Simulation summary

compound & symmetry & theory & remark & result \\
\hline
amorphous Si65H35 at 1.953 g/cm³ & - & r2SCAN+rVV10 & a learned potential made the glass; the alloy has partly unmixed; this method failed its lab check; its conductivities tend to be low & Allen-Feldman thermal conductivity at 300 K 0.499 W/(m K); thermal diffusivity at 300 K 0.295 mm²/s \\
BeHg3S4 & I-42m & HSE06 hybrid DFT & - & lowest optical phonon at the zone centre (negative if imaginary) 34.15 cm⁻¹ \\